Simulation summary

TaCsO<sub>3</sub> in R3m / r2SCAN / cell volume (hexagonal axes, 15 atoms) 221.2 Å³
Zr<sub>4</sub>CAs<sub>4</sub> in I4/mmm / PBE / cell volume 480.8 Å³ / number of atoms in the cell 18
Si<sub>2</sub>GeN<sub>4</sub> in P2<sub>1</sub>/m / revPBE+D3(BJ) / cell volume 153.7 Å³ / number of atoms in the cell 14
hexagonal CrH / SCAN / cell volume 30.36 Å³ / number of atoms in the cell 4 / volume per atom 7.590 Å³